DFT results

r²SCAN gives Li₂BaMg₂Si₂ (space group R-3m) an ω_p of 0.68 eV, a root-mean-square Fermi velocity of 2.58 ×10⁵ m/s, a ρ_0λ product of 288 ×10⁻¹⁶ Ω m², a lowest plasma frequency ω_p of 0.67 eV, a maximum plasma frequency of 0.69 eV and a ρ_0λ along the best axis of 278 ×10⁻¹⁶ Ω m².

HSE06 gives Al₃In₃P₄As₂ (space group P3m1) a theoretical electronic band gap of 1.58 eV.

HISS gives the (100) facet of CuAsSe₂ (space group Pna2₁) (3.8 Å slab) a theoretical smallest direct gap of 1.735 eV.

r²SCAN gives AsPO₅ (space group C2/c) a principal EFG component V_zz at the As site of -12.5 ×10²¹ V/m², an EFG asymmetry (As) of 0.69, an absolute value of the nuclear quadrupole coupling constant of arsenic of 93.6 MHz, a highest nuclear quadrupole resonance frequency of arsenic of 50.4 MHz, a principal EFG component V_zz at the P site of 1.51 ×10²¹ V/m² and an EFG asymmetry (P) of 0.07.

r²SCAN predicts that Ti₃Cu₃O (space group Fd-3m) has a wavenumber shift per unit pressure of the highest-lying mode of 5.2 cm-1/GPa, a −d ln ω_max/d ln V of 1.73, a lowest mode Grüneisen parameter γ_i, excluding modes below 50 cm-1 of -0.09 and a bulk modulus of elasticity of 168 GPa.

HSE06 gives Al8N4AsP3 (space group Cm) (+1.5% uniaxial strain along [010]) a theoretical smallest direct gap of 0.833 eV, an E_strained − E_unstrained of 2.028 meV per atom and a uniaxial stress (tension positive) of 2.942 GPa.

r²SCAN gives Co₃ZnGa₃ (space group Pnma) a mass density of 8.63 g/cm3, a decomposition energy (negative if stable) of 13 meV per atom, an E_coh per atom of 3.61 eV atom⁻¹ and a total density of states (TDOS) at E_F of 0.24 per eV per atom.

r²SCAN gives Sc₄CoPt₃ (space group Pmmm) a Sc 3d electron count per atom (filled states) of 1.9, an occupied Sc 3d band center relative to the Fermi level of -2.73 eV, a Co 3d electron count per atom (filled states) of 7.8, an occupied Co 3d band center relative to the Fermi level of -2.13 eV, a Pt 5d electron count per atom (filled states) of 9.0 and an occupied Pt 5d band center relative to the Fermi level of -3.95 eV.